DFT results

According to r2SCAN, Ba$_{8}$IrPdAu$_{2}$ (space group P2/m, no. 10) has a resistivity times mean free path along worst axis of 61.6 ×10⁻¹⁶ Ω m².
According to r2SCAN, Hf$_{3}$Ag$_{2}$ (space group I4/mmm, no. 139) has a resistivity times mean free path along worst axis of 21.4 ×10⁻¹⁶ Ω m².
According to r2SCAN, Ag5Ga4Sn (space group C2/m) has a resistivity times mean free path along worst axis of 17.2 ×10⁻¹⁶ Ω m².
At the r2SCAN level, Mn$_{2}$Pd$_{6}$Sb (space group C2/m, no. 12) shows a resistivity times mean free path along worst axis of 19.8 ×10⁻¹⁶ Ω m².
According to r2SCAN, Ta$_{5}$Nb$_{7}$ (space group Cmmm, no. 65) has a resistivity times mean free path along worst axis of 6.78 ×10⁻¹⁶ Ω m².
At the r2SCAN level, Ba$_{2}$Sr$_{3}$Ge$_{3}$Si$_{4}$ (space group P$\bar{6}$2m, no. 189) shows a resistivity times mean free path along worst axis of 283 ×10⁻¹⁶ Ω m².
According to r2SCAN, AgBi$_{3}$O$_{6}$ (space group Cmc2$_{1}$, no. 36) has a resistivity times mean free path along worst axis of 411 ×10⁻¹⁶ Ω m².
According to r2SCAN, Ca$_{3}$In (space group P6$_{3}$/mmc, no. 194) has a resistivity times mean free path along worst axis of 70.3 ×10⁻¹⁶ Ω m² and a spin polarisation of current of 11 %.
At the r2SCAN level, Zr$_{2}$V$_{4}$Si$_{3}$C$_{3}$ (space group C2/c, no. 15) shows a resistivity times mean free path along worst axis of 29.3 ×10⁻¹⁶ Ω m².
According to r2SCAN, Zr$_{4}$Cu$_{2}$S (space group C2/m, no. 12) has a resistivity times mean free path along worst axis of 28.5 ×10⁻¹⁶ Ω m².
According to r2SCAN, VNi$_{12}$Zn$_{3}$ (space group P4/mmm, no. 123) has a resistivity times mean free path along worst axis of 25.7 ×10⁻¹⁶ Ω m² and a spin polarisation of current of 18 %.
At the r2SCAN level, ScCo$_{3}$Si$_{7}$ (space group R$\bar{3}$c, no. 167) shows a resistivity times mean free path along worst axis of 91.5 ×10⁻¹⁶ Ω m².
According to r2SCAN, YHf$_{2}$NiCu$_{2}$Al$_{3}$ (space group Amm2, no. 38) has a resistivity times mean free path along worst axis of 21.1 ×10⁻¹⁶ Ω m².
At the r2SCAN level, Ag$_{3}$Au$_{2}$Ga$_{3}$ (space group Cmcm, no. 63) shows a resistivity times mean free path along worst axis of 16.8 ×10⁻¹⁶ Ω m².
At the r2SCAN level, Sr$_{2}$NiGa$_{3}$Ge$_{4}$ (space group P$\bar{4}$m2, no. 115) shows a resistivity times mean free path along worst axis of 121 ×10⁻¹⁶ Ω m².
At the r2SCAN level, NbRhPt$_{4}$ (space group Cmmm, no. 65) shows a resistivity times mean free path along worst axis of 15.8 ×10⁻¹⁶ Ω m² and a spin polarisation of current of -3 %.